{"compound": "m-HfO₂", "system": "F interstitial complexed with a S-on-O substitution", "method": "HSE06 hybrid DFT", "remark": "S_O–F_i(+5) can rearrange into a lower defect; the host may rearrange around S_O–F_i(+5); S_O–F_i(+5) may not be converged; S_O–F_i can rearrange into a lower defect", "net spin moment (charge +5) [μB]": 0}